{"compound": "TiCrC2", "space_group": "P6_3/mmc", "method": "DFT (r2SCAN)", "g(E_F) [per eV per atom]": 0.082}
{"compound": "BaLaSi2", "space_group": "Cmcm", "method": "DFT (r2SCAN)", "compression modulus [GPa]": 44}
{"compound": "PdPt3", "space_group": "I4/mmm", "method": "DFT (r2SCAN)", "principal component of the electric field gradient at the palladium site [×10²¹ V/m²]": 0.49, "η_Q(Pd)": 0.00, "Pd NQCC (absolute value) [MHz]": 7.90, "highest Pd NQR frequency [MHz]": 2.37}
{"compound": "CaPH", "space_group": "P2_1/m", "method": "r2SCAN shifted to the HSE06 gap", "calculated optical absorption onset relative to E_g [eV]": 1.36, "E_onset (direct absorption, α = 10/μm) [eV]": 2.81, "direct absorption coefficient at 589 nm [per μm]": 0.22, "maximum theoretical PV efficiency for a 0.5-micrometer-thick absorber (direct absorption only) [%]": 7.3}